Simulation summary

compound, symmetry, case, functional, remark, result
tetragonal MgCu4P2, "P42/mnm, #136", -, DFT-r2SCAN, -, shear modulus 47 GPa; modulus of elasticity in tension 124 GPa
monoclinic KRe2O4F7, "P2/c, #13", (110)-oriented surface, r²SCAN+rVV10, -, surface formation energy 0.22 J/m²
monoclinic Co7Sn8, "P2/m, #10", -, DFT-r2SCAN, "metallic, and in good metals electrons carry most of the heat", Pugh ratio (K/G) 1.80; longitudinal elastic wave velocity (vl) 4.75 km s⁻¹; transverse sound velocity 2.68 km s⁻¹; mean acoustic wave velocity 2.99 km s⁻¹; θ_Debye 345 K; amorphous limit of the lattice thermal conductivity 0.85 W/(m K)
tetragonal Ba2EuO3Br, "P4/nmm, #129", -, DFT-r2SCAN, -, in-plane electron effective mass m*ab 4.8 mₑ
monoclinic Cs2TlSbBr6, "P21/c, #14", Sb-121 Mossbauer data, r²SCAN+rVV10, -, isomer shift (IS) at the Sb site relative to InSb -9.51 mm/s; nuclear quadrupole coupling constant of antimony -0.24 mm/s; main component Vzz of the EFG tensor at Sb 0.55 ×10²¹ V/m²; η of the EFG at Sb 0.77
La5Bi4Se, Immm, -, r²SCAN+rVV10, -, mean La Bader volume 25.0 Å^3; mean Bi Bader volume 46.3 Å^3; mean Se Bader volume 37.3 Å^3
tetragonal FeIr4Al5, "P4/mmm, #123", -, DFT-r2SCAN, -, ⟨q_Bader⟩(Fe) -1.85 e; ⟨q_Bader⟩(Ir) -2.30 e; ⟨q_Bader⟩(Al) 2.21 e
tetragonal Mo2MnB2, "P4/mbm, #127", -, DFT-r2SCAN, -, electronic density of states at the Fermi level N(EF) 0.33 per eV per atom